Simulation summary

MoNi10V (P-1)
functional: LDA (VWN)
remark: doubtful: it includes the strain energy of another functional's geometry
mixing energy relative to VNi5 and MoNi5 in the C2/m structure: 0.711 meV per atom